Computed values

| Compound | Symmetry | Functional | V$_{zz}$ at the Sc nucleus [×10²¹ V/m²] |
|---|---|---|---|
| Zn$_{8}$Zr$_{3}$Sc | R3m, #160 | DFT (r2SCAN) | 0.00 |